r2SCAN+rVV10 run on FrCdCmSe3 (Cmcm) finished: electron effective mass m* = 0.30 m_0
PBEsol+SOC run on Mg2BN2I (C2/c) finished: electron effective mass m* = 0.29 m_0
r2SCAN-L run on C3Si2Zr (Imm2) finished: electron effective mass m* = 0.35 m_0
r²SCAN run on InGaS2Se (Cm) finished: electron effective mass m* = 0.21 m_0